DFT results

According to r2SCAN, Reuss's bound at 300 K, orthorhombic Ge4 Nd4 Pb1 Sn1 Zn12 (Pmm2) has a Reuss bulk modulus at 300 K by r2SCAN of 73.0 GPa.
At the r2SCAN, Reuss's bound at 300 K level, tetragonal Mn1 O4 Sn1 Zn1 (P4₁22) shows a Reuss bulk modulus at 300 K by r2SCAN of 149.8 GPa.